Simulation summary

## ordered HgSn₀.₅Ge₀.₅As₂ (I4̄)
r2SCAN+rVV10 results
DOS at E_F with SOC: 0.004 per eV per atom

## InCuFe₂Se₄ (I4̄2m)
DFT (PBEsol) results
electronic DOS in a window of about ±0.4 eV centered on the Fermi energy: 0.682 states/eV per atom
maximum local spin moment: 2.844 μ_B

## rutile titanium dioxide
DFT (r2SCAN) results
ρ_calc: 4.25 g/cc
E_compound − E_competing phases: 14 meV atom⁻¹
cohesive energy (E_coh): 6.76 eV atom⁻¹
measured: density = 4.2 g/cm³ (rutile, specific gravity), cohesive energy = 6.6 eV per atom (rutile)

## Pd₅AuP (P4/mmm)
DFT (r2SCAN) results
E_f: -0.34 eV atom⁻¹

## Zr3C2N (P-3m1)
MACE-MPA-0 (machine-learned potential) results
polycrystalline shear modulus in the Voigt-Reuss-Hill approximation: 182.6 GPa
Hill-averaged Young's modulus: 445.3 GPa
C11: 508.4 GPa
C12: 145.2 GPa
C13: 145.8 GPa
C33: 488.3 GPa

## Ti₆Pt₇Al₁₆ (Fm3̄m)
DFT (r2SCAN) results
plasma energy ħω_p: 2.71 eV
Fermi-surface rms average of v_F: 3.62 ×10⁵ m/s
ρ_0 × λ: 28.9 ×10⁻¹⁶ Ω m²

## ZrTaC (P2/m)
r2SCAN+SOC results
calculated energy band gap: 0.00 eV

## monoclinic yttrium oxytungstate, Ca_Y
the study of a defect (r2SCAN, against HSE06's band edges, with one trapped carrier's self-interaction removed) results
defect formation energy E_f (E_F at midgap, most favorable chemical potentials): 0.56 eV

## Sn₂Ta₂O₇ (C2/m), ε_biax = +1% in the (001) plane
DFT (r2SCAN) results
average electron effective mass: 1.08 m0

## AgBiO₂ (P2₁/m), holes in the valence band
r2SCAN + spin-orbit coupling results
thermoelectric power (TEP) at 600 K with doping of 1e+18 per cubic centimetre: 740 uV/K
thermoelectric power (TEP) at 600 K with doping of 1e+19 per cubic centimetre: 542 uV/K
thermoelectric power (TEP) at 600 K with doping of 1e+20 per cubic centimetre: 346 uV/K
thermoelectric power (TEP) at 600 K with doping of 1e+21 per cubic centimetre: 167 uV/K

## Fe3Co (P4/mmm)
DFT (r2SCAN) results
pressure dependence ∂ν_i/∂P of the highest-frequency vibration: 3.4 cm-1/GPa
Grueneisen coefficient of the highest-lying vibrational mode: 2.03
minimum mode Grüneisen parameter for frequencies at or above 50 cm-1: 1.27
B: 193 GPa

## Ca2VN3 (Cmc21)
DFT (r2SCAN) results
electron effective mass m_n* (density of states): 2.5 m0
conduction band effective density of states N_c at room temperature: 9.9e+19 cm⁻³
energy offset of the second conduction band from the first: 0.28 eV
hole effective mass m_h*: 2.8 m0
m_h* (DOS): 4.0 m0
hole effective density of states (Nv) at room temperature: 2e+20 cm⁻³

## LaY2Rh (Pnma)
DFT (r2SCAN) results
bulk modulus: 51 GPa

## HoWB₄ (Pbam)
DFT (r2SCAN) results
average Ho vibrational frequency ω_av: 139 cm^-1
average W vibrational frequency ω_av: 186 cm^-1
average B vibrational frequency ω_av: 619 cm^-1

## high-pressure clinoenstatite (MgSiO3) (C2/c), interstitial Mg
r2SCAN with HSE06 band edges results
remark: further charges may be stable
zero-phonon energy for hole capture at a centre of charge 0: 3.89 eV
Franck-Condon shift d_FC for capture of a hole by a center of charge 0: 1.81 eV
mean phonon energy ħω for hole capture at q = 0: 84 meV
Huang–Rhys factor (lower bound) for hole capture in the 0 charge state: 21.7
classical activation barrier to radiationless hole capture at a centre of charge 0: 0.60 eV
emission peak energy for radiative hole capture in charge state 0: 2.08 eV

## ZrTa3Si4Te4 (I4mm)
r2SCAN+D3(BJ) results
volume per atom: 21.2 Å^3/atom

## Zn₃GaCr₈S₁₆ (R3m), evaluated at temperature T = 300 K
DFT (r2SCAN) results
Λ_median of heat-carrying phonons: 190 nm
median phonon group velocity (heat-carrying modes): 3.3 km s⁻¹
median phonon lifetime (heat-carrying modes): 40 ps

## ordered Hf₀.₈Ti₀.₂Zn (P4/mmm)
DFT (r2SCAN) results
log-log slope of magnetic moment versus volume: 13.5
incompressibility K: 123 GPa

## La₂IrS₅ (Pbam)
DFT (r2SCAN) results
mean energy of the filled sulfur 3p states measured from the Fermi level: -2.82 eV

## Ca₂Rh₃AlSi₄ (P4̄m2)
DFT (r2SCAN) results
electronic density of states at the Fermi level N(E_F): 0.50 per eV per atom

## CsScP₂SeS₆ (C2)
r2SCAN+rVV10 results
Bader partial charge averaged over Cs sites: 0.85 e
Bader partial charge averaged over Sc sites: 1.87 e
Bader partial charge averaged over P sites: 1.47 e
Bader partial charge averaged over Se sites: -0.29 e
Bader partial charge averaged over S sites: -0.90 e

## LiBe₂GaSe₄ (Pc)
a fit to the RPA's screening (on r2SCAN's bands) results
range-separation parameter: 1.22 Å⁻¹

## Co₂NiGe (I4/mmm)
DFT (r2SCAN) results
hyperbolic bandwidth: 0.00 eV
average interband contribution to Im(ε) in the 800–2500 nm range: 28

## YIr₆Ge₃Si (P6̄m2), neutral V_Ge, 33 atoms/cell
DFT (r2SCAN) results
electronic DOS in a window of about ±0.4 eV centered on the Fermi energy: 0.419 states/eV per atom